Simulation summary

Crystal; Space group; Functional; Result
BaB₂O₄; No. 14; DFT-r2SCAN; "unit cell volume 337.4 Å³; number of formula units Z 4; volume per atom 12.05 Å³"
Ag₃InCu₂Sn₂; No. 38; DFT (LDA); "unit cell volume 278.7 Å³; number of atoms in the cell 16"
ordered In₀.₅Ga₀.₅N; No. 26; DFT-PBE; unit cell volume (8 atoms) 110.3 Å³
CoFe; No. 67; DFT-PBEsol; "cell volume 86.85 Å³; number of atoms in the cell 8"
Ag₁₀Cu₈Mg₂O₁₅; No. 88; r2SCAN+rVV10; "unit cell volume 1844 Å³; number of formula units Z 4"
YIr₄Ga₆; No. 121; DFT-r2SCAN; "conventional cell volume 393.6 Å³; number of atoms in the cell 22"
PdInBi; No. 186; DFT-r2SCAN; "unit cell volume 146.7 Å³; number of formula units Z 2"
ScSbSe₂Te; No. 8; r2SCAN+D3(BJ); "volume of the conventional unit cell (30 atoms) 823.8 Å³; volume per atom 27.46 Å³"
BiSbTe₃; No. 10; PET-OMAD-S+D3(BJ) (machine-learned potential); "conventional cell volume 305.9 Å³; number of formula units Z 2; volume per atom 30.59 Å³"
Ca₄GaSn; No. 123; DFT-PBEsol; volume of the unit cell (6 atoms) 200.5 Å³
B32 LiZn; -; DFT (LDA); "cell volume V (Z = 8) 207.6 Å³; volume per atom 12.98 Å³"
Y₂Bi₄O₉; No. 21; DFT-r2SCAN; "unit cell volume 492.6 Å³; number of atoms in the cell 30"